DFT results

According to SevenNet-0 (machine-learned potential), polar orthorhombic hafnium(IV) oxide in Pca21, no. 29 has a volume of the unit cell of 134.9 Å³, a number of formula units Z of 4 and a volume per atom of 11.24 Å³.
According to r2SCAN+rVV10, ReVMo2Te8 in Imm2, no. 44 has a unit cell volume of 613.2 Å³ and a number of atoms in the cell of 24.
At the DFT-LDA level, AlGaCuNi in F-43m, no. 216 shows a unit-cell volume of 189.8 Å³, a number of formula units Z of 4 and a volume per atom of 11.86 Å³.
At the r2SCAN meta-GGA level, NiGe6 in P-3m1 shows a unit cell volume of 1569 Å³, a number of formula units Z of 11 and a volume per atom of 20.38 Å³.
At the revTPSS level, Al3BAs4 in P-43m, no. 215 shows a cell volume of 163.9 Å³ and a number of formula units Z of 1.
At the rVV10 level, barringerite (diiron phosphide) shows a unit cell volume of 101.5 Å³ and a number of atoms in the cell of 9.
According to vdW-DF3-opt2, CoIrSrB2 in I-4m2, no. 119 has a volume of the unit cell (10 atoms) of 148.5 Å³ and a volume per atom of 14.85 Å³.
According to r2SCAN meta-GGA, La2BiO2 in I4/mmm has a volume of the conventional unit cell (Z = 2) of 236.9 Å³.
At the r2SCAN meta-GGA level, ZnCa2O3 in Immm, no. 71 shows a volume of the unit cell of 148.3 Å³ and a number of formula units Z of 2.
At the PET-OMAD-S (machine-learned potential) level, α-PtTi shows a volume of the unit cell of 60.26 Å³ and a number of formula units Z of 2.
At the r2SCAN+U level, MnPtGeO6 in P-31c shows a unit cell volume (18 atoms) of 174.4 Å³.
According to r2SCAN meta-GGA, Co3Fe2MnTa4Si2 in Amm2, no. 38 has a volume of the unit cell of 308.9 Å³ and a number of atoms in the cell of 24.
At the OFR2 level, InLuY2Mg2 in P-3m1, no. 164 shows a volume of the conventional unit cell of 153.3 Å³, a number of formula units Z of 1 and a volume per atom of 25.55 Å³.
According to r2SCAN meta-GGA, IrCdRbI2Br2Cl2 in P1, no. 1 has a volume of the conventional unit cell of 313.7 Å³ and a number of atoms in the cell of 9.
According to r2SCAN meta-GGA, Mg4SiGe in R-3m, no. 166 has a unit cell volume (hexagonal axes) of 382.6 Å³, a number of formula units Z of 3 and a volume per atom of 21.25 Å³.
According to MACE-MPA-0 (machine-learned potential), rock-salt indium mononitride has a volume of the conventional unit cell (8 atoms) of 103.5 Å³ and a volume per atom of 12.93 Å³.